| Crystal | Symmetry | expt. | Functional | Result |
|---|---|---|---|---|
| CoLaB5O10 | P2_1/c | - | r2SCAN+U | stiffness coefficient c11 220 GPa; stiffness coefficient c12 105 GPa; stiffness coefficient c13 135 GPa; stiffness coefficient c22 277 GPa; stiffness coefficient c23 118 GPa; stiffness coefficient c33 251 GPa |
| MnCo2Ge | Fm-3m | - | DFT (r2SCAN) | shear elastic modulus 108 GPa; Young's modulus 277 GPa; Poisson coefficient 0.28; ρ 8.87 g/cm^3; bulk modulus under hydrostatic loading 213 GPa; universal anisotropy 0.68 |
| γ-Ni31Si12 | - | a = 6.671, c = 12.288 Å (hexagonal, X-ray diffraction) | rev-vdW-DF2 | cell parameter a 6.645 Å; unit-cell edge length c 12.235 Å |
| Mo3Te3I | R-3 | - | DFT (r2SCAN) | ρ 6.97 g/cm^3; energy relative to competing phases -6 meV atom⁻¹; cohesive energy 3.90 eV atom⁻¹; D(E_F) 0.41 per eV per atom |